First-principles data

Crystal  Space group  Method  Result
SiTe  Cm  r2SCAN and r2SCAN+rVV10  ε$_{s}$ 12.5
Na$_{2}$CuP  Cmcm  r2SCAN meta-GGA  electron effective mass 0.28 m_0